Simulation summary

Sn$_{2}$Cd$_{2}$SbAs$_{3}$ (C2) (at 600 kelvin) was studied in r²SCAN+rVV10, where its lattice thermal conductivity (a) equals 2.3 W/(m K), its lattice thermal conductivity (b) equals 2.2 W/(m K) and its lattice thermal conductivity (c) equals 2.5 W/(m K). 119Sn Mössbauer spectroscopy of BiSn$_{2}$Sb$_{2}$ (R$\bar{3}$m) was studied in r²SCAN+rVV10, where its isomer shift against CaSnO3 or SnO2 (Sn) equals 2.54 mm/s, its quadrupole splitting (Sn) equals 0.19 mm/s, its field gradient Vzz (Sn) equals -2.27 ×10²¹ V/m² and its field gradient's asymmetry (Sn) equals 0.00. Interstitial H in monoclinic HfO2 (P21/c) was studied in PBE0, where its transition level above valence band (+1/-1) equals 4.44 eV. Ti$_{4}$Cu$_{3}$LaO$_{12}$ (Im$\bar{3}$) was studied in r²SCAN+U, where its plasma frequency equals 1.38 eV, its rms Fermi velocity equals 1.60 ×10⁵ m/s, its resistivity times mean free path equals 42.3 ×10⁻¹⁶ Ω m² and its spin polarisation of current equals -100 %. Within r²SCAN + spin-orbit coupling, Cs2GeW3O12 (C2) is found to have a valence spin splitting of 0.00 meV and a conduction spin splitting of 180 meV. A (10$\bar{1}$2)-oriented surface of GaPtTi (P6$_{3}$/mmc) (PtGa termination above 2 Ti) was studied in DFT-r2SCAN, where its tensile surface stress averaged over directions equals 2.1 N/m. Ag2SbSe2S (Cmc21) was studied in r²SCAN+rVV10, where its interband ε2 (0.5 eV) equals 29, its interband ε2 (0.75 eV) equals 13, its interband ε2 (1 eV) equals 6.5, its interband ε2 (1.25 eV) equals 3.1, its interband ε2 (1.5 eV) equals 1.7 and its interband ε2 (2 eV) equals 1.2. GaTa$_{2}$Zr$_{2}$B$_{6}$ (P3m1) was studied in DFT-r2SCAN, where its formation energy equals -0.83 eV per atom.